Simulation summary

HSE06 hybrid DFT predicts that monoclinic Ag2CsKS4Zr [P2] has a computed band gap of 2.91 eV. HSE12s gives cubic CoCuP [F-43m] (remark: doubtful: a missing or small moment may come from starting with too little spin, or none) a density of states within about 0.2 eV of the Fermi level of 0.567 states/eV per atom and a mean Fermi velocity of 6.617 10⁵ m/s. HSE06+D3 predicts that rhombohedral Au3CuSeTe [R3m] has a volume of 24.4 Å³/atom. r2SCAN+rVV10 with HSE06 band edges predicts that La replacing Hg in monoclinic HgMg2Te3 [Cc] has a transition level above valence band (+1/-1) of 1.64 eV and a transition level below conduction band (+1/-1) of 0.43 eV.